DFT results

With PBEsol, we obtain for Ba3V2O8 (space group R-3m) a conventional cell volume (hexagonal axes, Z = 3) of 602.9 Å³ and a volume per atom of 15.46 Å³.
Calculations on Ba₃CoNb₂O₉ (space group P3̄m1) with r²SCAN yield a conventional cell volume of 205.2 Å³ and a number of atoms in the cell of 15.
With r²SCAN+rVV10, we obtain for Ba₂HgAsP (space group Cmc2₁) a conventional cell volume (20 atoms) of 623.8 Å³.
Calculations on ScIn3C3 (space group P-6m2) with PET-OMat-S (machine-learned potential) yield a conventional cell volume (7 atoms) of 128.1 Å³ and a volume per atom of 18.30 Å³.
Calculations on ZnWSiN4 (space group I212121) with r²SCAN yield a conventional cell volume of 329.3 Å³ and a number of atoms in the cell of 28.
Calculations on Ta₄ZnC₂As (space group P6̄m2) with r²SCAN yield a conventional cell volume of 113.8 Å³ and a number of atoms in the cell of 8.
Calculations on 2H delafossite AgInO₂ with PBEsol yield a conventional cell volume of 117.3 Å³ and a number of atoms in the cell of 8.
With rev-vdW-DF2, we obtain for VNiSi (space group Imma) a conventional cell volume of 141.0 Å³ and a number of formula units Z of 4.
With vdW-DF-cx, we obtain for Sr2ZrN2 (space group P-3m1) a conventional cell volume (5 atoms) of 95.90 Å³.
Calculations on Pd6AuBi (space group P4/mmm) with r²SCAN yield a conventional cell volume of 130.6 Å³, a number of formula units Z of 1 and a volume per atom of 16.33 Å³.
Calculations on Cu₂Ge(PO₄)₂(OH)₂·4H₂O (space group P2₁/c) with r²SCAN yield a conventional cell volume of 533.6 Å³, a number of formula units Z of 2 and a volume per atom of 9.200 Å³.
Calculations on SrHfO₃ (space group P4/mbm) with PBE yield a conventional cell volume (10 atoms) of 140.9 Å³.
With r²SCAN, we obtain for Sr₃SiO₅ (space group P4/ncc) a conventional cell volume (Z = 4) of 522.0 Å³.
With SevenNet-l3i5 (machine-learned potential), we obtain for AgCd₂FeTe₄ (space group Cm) a conventional cell volume of 538.9 Å³ and a number of formula units Z of 2.
Calculations on Mn₂Cu₃ (space group I4/mmm) with r²SCAN (remark: not the ground state) yield a conventional cell volume of 129.8 Å³ and a number of atoms in the cell of 10.
With non-SCC DFTB (tight binding), we obtain for alpha-quartz SiO₂ a conventional cell volume (9 atoms) of 110.7 Å³ and a volume per atom of 12.30 Å³.
With LDA, we obtain for NbTiS₄ (space group P3̄m1) a conventional cell volume (6 atoms) of 104.7 Å³.
With HSE06, we obtain for Cu₄Zn₂SiGeSe₅S₃ (space group P1) a conventional cell volume (16 atoms) of 329.5 Å³ and a volume per atom of 20.59 Å³.
Calculations on Ti4FeRh (space group P4/mmm) with PBEsol yield a conventional cell volume of 85.85 Å³ and a number of atoms in the cell of 6.
With MACE-MPA-0+D3(BJ) (machine-learned potential), we obtain for ScAl₃O₆ (space group Cm) a conventional cell volume of 202.3 Å³, a number of atoms in the cell of 20 and a volume per atom of 10.12 Å³.
Calculations on Mn₂SbAs (space group Pnma) with r²SCAN yield a conventional cell volume of 313.0 Å³, a number of atoms in the cell of 16 and a volume per atom of 19.56 Å³.
Calculations on K₄Na₄SOSe₂ (space group I4mm) with TM (remark: doubtful: the cell isn't fully relaxed) yield a conventional cell volume (24 atoms) of 594.7 Å³.
Calculations on cubic CdO₂ (space group Pa3̄) with PET-OMAD-S (machine-learned potential) yield a conventional cell volume (12 atoms) of 149.5 Å³ and a volume per atom of 12.46 Å³.
Calculations on Ca₂ZnN₂ (space group I4/mmm) with LDA yield a conventional cell volume of 151.6 Å³, a number of formula units Z of 2 and a volume per atom of 15.16 Å³.